crystal, symmetry, case, theory, remark, result, lab value
rhombohedral Pd6Te, #166, -, rev-vdW-DF2, -, density of states within about 0.2 eV of the Fermi level 0.704 states/eV per atom, -
rhombohedral SrNiBr6, #166, -, PET-MAD-S 1.6 (machine-learned potential), -, volume 29.7 Å³/atom, -
V3AsTe3, P63/m, "(10-10) surface, ending in Te over V", r²SCAN, -, moment within spheres of topmost atoms (V) 1.79 μB, -
orthorhombic WSi2C3, #44, "+1.5% uniaxial strain along [001], other dimensions held", rSCAN, -, calculated band gap 0.00 eV, -
Sc2Mo3O12, Pbcn, -, r²SCAN, -, shear modulus 24 GPa; Young's modulus 57 GPa, -
monoclinic Tl3WF6, #12, -, r2SCAN+U, -, formation energy -2.19 eV/atom, -
triclinic CaZn2Ti8O19, #1, -, r²SCAN, -, formation energy -3.12 eV/atom, -
EuS, Pm-3m, -, r²SCAN, -, magnetisation 1.78 T; spin polarisation at Fermi level 100 %, "EuS (Fm-3m): saturation magnetisation = 1.488 T (low temperature, T to 0 K)"
hexagonal AlO(NO3), #169, -, HSE06, -, calculated least direct gap 5.36 eV, -
YScAl6, P-6m2, -, r²SCAN, -, elastic constant (C11) 113 GPa; elastic constant (C12) 54.0 GPa; elastic constant (C13) 56.6 GPa; elastic constant (C33) 168 GPa; elastic constant (C44) 79.7 GPa, -
AgNiPuO6, P-31c, -, r2SCAN+U, -, field gradient Vzz (O) -7.71 ×10²¹ V/m²; field gradient's asymmetry (O) 0.66; quadrupole coupling size (O) 4.77 MHz; highest NQR line (O) 1.34 MHz, -
thortveitite-type In2Si2O7, -, "Zn on the In site (Zn_In), 1 in 6", vdW-DF2, doubtful: it includes the strain energy of another functional's geometry, substitution energy 1.80 eV, -
cubic Ba3WO6, #225, electrons in the conduction band, HSE06 + spin-orbit coupling, -, Seebeck coefficient at 900 K (doping 1e+18 per cm³) -705 μV/K; Seebeck coefficient at 900 K (doping 1e+19 per cm³) -506 μV/K; Seebeck coefficient at 900 K (doping 1e+20 per cm³) -311 μV/K; Seebeck coefficient at 900 K (doping 1e+21 per cm³) -134 μV/K, -
Y3Ni6Ge2, Im-3m, -, r²SCAN, -, "electrons per atom (filled shells, Y 4d) 2.2; band centre from the Fermi level (filled shells, Y 4d) -2.44 eV; electrons per atom (filled shells, Ni 3d) 8.9; band centre from the Fermi level (filled shells, Ni 3d) -2.00 eV; electrons per atom (filled shells, Ge 4s) 1.4; band centre from the Fermi level (filled shells, Ge 4s) -9.61 eV", -
cubic perovskite RbHgF3, -, "migration of the F interstitial, ion charge: -1, path: the easiest", HSE06 on a learned potential's paths, -, migration barrier 0.08 eV, -
monoclinic Pd2AuAg2In2 (100) surface, #12, 4.6 Å film, optPBE-vdW, -, work function 4.35 eV, -
Co2Si-type Fe2P, -, -, r²SCAN, -, states at the Fermi level 0.23 per eV per atom, -
trigonal Sc2TeO6, #150, at 300 K, r²SCAN, -, median free path (heat carriers) 63 nm; median speed (heat carriers) 3.4 km/s; median lifetime (heat carriers) 15 ps, -
monoclinic Y2PdPt, #11, -, r²SCAN, -, colour CIELAB (L*) 74; colour CIELAB (a*) 0.00; colour CIELAB (b*) 1; colour CIELAB (C*) 1, -
tetragonal Mg6RhPd, #139, -, r²SCAN, -, "electrons per atom (filled shells, Rh 4d) 9.0; band centre from the Fermi level (filled shells, Rh 4d) -2.14 eV; electrons per atom (filled shells, Pd 4d) 9.7; band centre from the Fermi level (filled shells, Pd 4d) -3.39 eV", -
Ni(111) bonded to Nb2C(01−12), -, -, r2SCAN+rVV10, this method failed its lab check, work of separation 3.86 J/m²; work of adhesion (at most twice the metal's surface energy) 3.86 J/m²; contact angle 56 degrees, -
tetragonal Mg2Zn2Al, #127, -, r²SCAN, -, daylight through a 10 nm film 19 %; width of hyperbolic range 0.00 eV; mean interband ε2 from 800 to 2500 nm 49, -
monoclinic Ba2Ni(BO3)2, #12, -, r2SCAN+U, -, elastic constant (C44) 8.3 GPa; elastic constant (C55) 21.8 GPa; elastic constant (C66) 68.2 GPa; elastic constant (C15) -6.5 GPa; elastic constant (C25) 12.4 GPa; elastic constant (C35) -4.6 GPa, -
Sr2CoSbO6, C2/m, -, r2SCAN+U, -, distance to the next valence band of its spin 0.02 eV, -